Calculated properties

Within r2SCAN+rVV10, PbAl2Te4 in Pccn, orthorhombic (temperature: 300) is found to have a c-axis phonon thermal conductivity κph at T = 300 K (Boltzmann transport equation, r²SCAN meta-GGA) of 0.20 W m⁻¹ K⁻¹.

Within DFT-r2SCAN, Zn5Te4Se in I-4, tetragonal (temperature: 300) is found to have a c-axis phonon thermal conductivity κph at T = 300 K (Boltzmann transport equation, r²SCAN meta-GGA) of 11.22 W m⁻¹ K⁻¹.